{"formula": "CsCl-type TiRu", "xc": "PBE", "remark": "without LO-TO splitting", "top zone-centre optical mode [1/cm]": 219}